Computed values

With r2SCAN, we obtain for a neutral S vacancy in AgCuIn2S4 [I-4] (S-rich) a defect formation energy of 2.01 eV.